| compound | space group | case | method | remark | result |
|---|---|---|---|---|---|
| tetragonal La₂SeSF₂ | P4mm | for T = 300 K | r2SCAN | - | phononic part of the thermal conductivity 3.4 W/m-K; phonon thermal conductivity of the isotopically pure crystal 3.4 W/m-K; lattice thermal conductivity κL for 100 nm grains 2.6 W/m-K; lattice component of thermal diffusivity 1.8 mm²/s; ρc_v 1.94 MJ/(m³ K); mode-heat-capacity-weighted average anharmonic linewidth as a percentage of frequency 2.5 |
| B1 barium telluride | - | for T = 600 K | r²SCAN+rVV10 | - | phononic part of the thermal conductivity 4.1 W/m-K; phonon thermal conductivity of the isotopically pure crystal 4.1 W/m-K; lattice thermal conductivity κL for 100 nm grains 3.2 W/m-K; lattice component of thermal diffusivity 4.3 mm²/s; ρc_v 0.96 MJ/(m³ K); mode-heat-capacity-weighted average anharmonic linewidth as a percentage of frequency 2.4 |
| tetragonal Ca₂ZnN₂ | I4/mmm | for T = 300 K | r2SCAN | - | κph ∥ a 11 W/m-K; κ_lat (b axis) 11 W/m-K; κL along c 15 W/m-K |
| Sr₂LuRuO₆ double perovskite | - | for T = 600 K | r2SCAN | - | κph ∥ a 1.9 W/m-K; κ_lat (b axis) 1.8 W/m-K; κL along c 1.9 W/m-K |
| monoclinic Rb₂Ni₂TeO₆ | C2/m | for T = 300 K | r²SCAN+U | - | phononic part of the thermal conductivity 3.5 W/m-K; phonon thermal conductivity of the isotopically pure crystal 3.6 W/m-K; lattice thermal conductivity κL for 100 nm grains 2.6 W/m-K; lattice component of thermal diffusivity 1.5 mm²/s; ρc_v 2.29 MJ/(m³ K); mode-heat-capacity-weighted average anharmonic linewidth as a percentage of frequency 2.4 |
| ZnInON | Pmc21 | at 300 K | r2SCAN | - | κph ∥ a 34 W/m-K; κ_lat (b axis) 23 W/m-K; κL along c 25 W/m-K |
| monoclinic HfVO₄ | P2/c | for T = 300 K | r²SCAN+U | - | κph ∥ a 9.2 W/m-K; κ_lat (b axis) 5.9 W/m-K; κL along c 9.3 W/m-K |
| δ-Ni₂Al₃ | P3̄m1 | for T = 600 K | r2SCAN | metallic, and in good metals electrons carry most of the heat; by r2SCAN, their part is 150 W/(m K) at 300 K; the lattice part leaves out scattering by electrons, so may be too high | κph ∥ a 6.6 W/m-K; κ_lat (b axis) 6.6 W/m-K; κL along c 6.1 W/m-K |
| Na4Ga3Ge3O12Cl | P-43n | at 300 K | r2SCAN | - | phononic part of the thermal conductivity 4.1 W/m-K; phonon thermal conductivity of the isotopically pure crystal 4.1 W/m-K; lattice thermal conductivity κL for 100 nm grains 2.4 W/m-K; lattice component of thermal diffusivity 2.1 mm²/s; ρc_v 1.92 MJ/(m³ K); mode-heat-capacity-weighted average anharmonic linewidth as a percentage of frequency 2.3 |
| tetragonal HfZr₂Ni₄Bi₂Sb₂ | I4̄2m | for T = 300 K | r2SCAN | - | phononic part of the thermal conductivity 6.7 W/m-K; phonon thermal conductivity of the isotopically pure crystal 6.8 W/m-K; lattice thermal conductivity κL for 100 nm grains 3.9 W/m-K; lattice component of thermal diffusivity 3.5 mm²/s; ρc_v 1.90 MJ/(m³ K); mode-heat-capacity-weighted average anharmonic linewidth as a percentage of frequency 0.62 |
| triclinic SrMgCr(PO₄)₂ | P1̄ | for T = 300 K | r²SCAN+U | - | κph ∥ a 2.0 W/m-K; κL along c 1.8 W/m-K |
| Al2Se2S | I41md | at 600 K | r²SCAN+rVV10 | - | κph ∥ a 1.9 W/m-K; κ_lat (b axis) 1.9 W/m-K; κL along c 1.7 W/m-K |
| monoclinic Cu₂ZnSiTe₂S₂ | C2 | for T = 300 K | r2SCAN | - | phononic part of the thermal conductivity 5.9 W/m-K; phonon thermal conductivity of the isotopically pure crystal 6.0 W/m-K; lattice thermal conductivity κL for 100 nm grains 2.5 W/m-K; lattice component of thermal diffusivity 3.4 mm²/s; ρc_v 1.74 MJ/(m³ K); mode-heat-capacity-weighted average anharmonic linewidth as a percentage of frequency 2.4 |
| triclinic Ga₂O(PO₄) | P1̄ | for T = 600 K | r2SCAN | - | κph ∥ a 1.9 W/m-K; κ_lat (b axis) 1.4 W/m-K; κL along c 1.9 W/m-K |
| orthorhombic BaZn₂Si₂O₇ | Cmcm | for T = 600 K | r2SCAN | - | κph ∥ a 1.9 W/m-K; κ_lat (b axis) 1.1 W/m-K; κL along c 1.6 W/m-K |
| chalcopyrite copper gallium sulfide | I4̄2d | for T = 600 K | r2SCAN | - | phononic part of the thermal conductivity 4.8 W/m-K; phonon thermal conductivity of the isotopically pure crystal 4.8 W/m-K; lattice thermal conductivity κL for 100 nm grains 2.6 W/m-K; lattice component of thermal diffusivity 2.2 mm²/s; ρc_v 2.17 MJ/(m³ K); mode-heat-capacity-weighted average anharmonic linewidth as a percentage of frequency 6.3 |
| orthorhombic BaP | Pbca | for T = 600 K | r²SCAN+rVV10 | - | κph ∥ a 1.5 W/m-K; κ_lat (b axis) 1.3 W/m-K; κL along c 0.79 W/m-K |
| tetragonal CaCrF₄ | I4/mcm | for T = 600 K | r²SCAN+U | - | phononic part of the thermal conductivity 2.5 W/m-K; phonon thermal conductivity of the isotopically pure crystal 2.5 W/m-K; lattice thermal conductivity κL for 100 nm grains 2.2 W/m-K; lattice component of thermal diffusivity 0.82 mm²/s; ρc_v 3.07 MJ/(m³ K); mode-heat-capacity-weighted average anharmonic linewidth as a percentage of frequency 6.5 |
| tetragonal HfTi₂Pd₄Sb₄ | I4̄2m | for T = 300 K | r2SCAN | - | κph ∥ a 8.2 W/m-K; κ_lat (b axis) 8.2 W/m-K; κL along c 8.6 W/m-K |
| 3R-silver indium oxide | - | for T = 300 K | r2SCAN | - | κph ∥ a 19 W/m-K; κ_lat (b axis) 19 W/m-K; κL along c 26 W/m-K |
| tetragonal MgGaAlO₄ | P4₁22 | for T = 300 K | r2SCAN | - | phononic part of the thermal conductivity 27 W/m-K; phonon thermal conductivity of the isotopically pure crystal 28 W/m-K; lattice thermal conductivity κL for 100 nm grains 10 W/m-K; lattice component of thermal diffusivity 9.2 mm²/s; ρc_v 2.97 MJ/(m³ K); mode-heat-capacity-weighted average anharmonic linewidth as a percentage of frequency 0.86 |
| hexagonal NaSm₃GeS₇ | P6₃ | for T = 300 K | r2SCAN | - | κph ∥ a 1.9 W/m-K; κ_lat (b axis) 1.9 W/m-K; κL along c 2.5 W/m-K |
| orthorhombic Ga₄BiAs₃ | Amm2 | for T = 600 K | r²SCAN+rVV10 | metallic, and in good metals electrons carry most of the heat; the lattice part leaves out scattering by electrons, so may be too high | phononic part of the thermal conductivity 6.0 W/m-K; phonon thermal conductivity of the isotopically pure crystal 6.1 W/m-K; lattice thermal conductivity κL for 100 nm grains 4.0 W/m-K; lattice component of thermal diffusivity 3.6 mm²/s; ρc_v 1.66 MJ/(m³ K); mode-heat-capacity-weighted average anharmonic linewidth as a percentage of frequency 1.6 |
| trigonal ordered Ba₀.₅Ca₀.₅MgSi | P3̄m1 | for T = 300 K | r2SCAN | metallic, and in good metals electrons carry most of the heat; the lattice part leaves out scattering by electrons, so may be too high | κph ∥ a 2.2 W/m-K; κ_lat (b axis) 2.2 W/m-K; κL along c 0.96 W/m-K |